HSE06 hybrid DFT run on SnGeO3 (R-3, rhombohedral) finished: high-frequency dielectric constant ε_∞ = 4.26, index of refraction = 2.06, birefringence = 0.059, normal-incidence reflectance below the band gap = 0.120, electronic polarizability volume = 9.07 Å³ per formula unit
HSE06 hybrid DFT run on Zr2FePtSb2 (I-42d, tetragonal) finished: high-frequency dielectric constant ε_∞ = 16.4, index of refraction = 4.05, birefringence = 0.023, normal-incidence reflectance below the band gap = 0.365, electronic polarizability volume = 24.2 Å³ per formula unit